First-principles data

PBE predicts that cubic yttrium trihydride (YH₃) [Fm-3m, cubic] has a total magnetic moment per atom of 0.00 μB/atom.
r2SCAN gives tetragonal scandium cobalt germanide ScCo₂Ge₂ [I4/mmm, tetragonal] a calculated density of 7.02 g cm⁻³, an energy relative to the most stable decomposition products of 12 meV/atom, a cohesive energy per atom of 4.70 eV per atom and a N(EF) of 0.41 per eV per atom.